Calculated properties

We ran vdW-DF3-opt1 on a (100) film of YZrGe (about 8 Å thick (on the ordered crystal's own axes), with La for the outermost Y) and found that its density of states within about 0.2 eV of the Fermi level is 1.055 states/eV per atom. We ran r2SCAN on Hf3Cu4 (I4/mmm, #139) and found that its mean Bader basin volume (Hf) is 16.0 Å³ and its mean Bader basin volume (Cu) is 15.5 Å³. We ran r2SCAN+rVV10 on the (01-12) surface of RhIrSe3 (R-3) and found that its surface energy is 0.94 J/m2. We ran r2SCAN+rVV10 on amorphous Ti26.8Nb4Pb2.7O66.4 (remark: a learned potential made the glass) and found that its density is 4.52 g/cm³.